First-principles data

## BaW2TeO9 [P21], tellurium on the tungsten site (TeW), Wyckoff position 2a (0.28, 0.52, 0.26)
r2SCAN with HSE06 band edges results
relaxation energy for hole capture in charge state -2: 1.37 eV
mean phonon energy of the q → q + 1 hole-capture transition with q = -2: 41 meV
S (Huang–Rhys, lower bound) for h⁺ capture at q = -2: 33.3
emission linewidth at room temperature for hole capture by the -2 charge state: 0.69 eV

## Rb2Se2 [P-62m], substitutional antimony on the selenium site (SbSe), Wyck. 4h, x/a = 1/3, y/b = 2/3, z/c = 0.2
r2SCAN+rVV10 with HSE06 band edges results
relaxation energy for hole capture in charge state -1: 0.31 eV
mean phonon energy of the q → q + 1 hole-capture transition with q = -1: 19 meV
S (Huang–Rhys, lower bound) for h⁺ capture at q = -1: 16.7

## ScVO2(SeO3)2 [P21/c], scandium self-interstitial (Sc_{i})
r2SCAN with HSE06 band edges results
remark: further charges may be stable
d_FC (electron capture, initial charge state +2): 0.72 eV
average phonon energy ⟨ħω⟩ for electron trapping at a defect of charge +2: 59 meV
full width at half maximum of the emission band at room temperature for electron capture at charge +2: 0.54 eV